formula & symmetry & functional & result \\
\hline
WNb₁₀ & C2/m, monoclinic & r2SCAN & volume of the unit cell 391.4 Å³; number of atoms in the cell 22 \\
GdC2 & C2/c & HSE06 & unit cell volume (Z = 4) 175.5 Å³ \\
PdSb2 & Pa-3 & PBEsol & unit cell volume 270.0 Å³; number of atoms in the cell 12; volume per atom 22.50 Å³ \\
Ag₃TaSSe₃ & R3m, rhombohedral & r2SCAN & conventional cell volume (hexagonal axes) 709.4 Å³; number of formula units Z 3 \\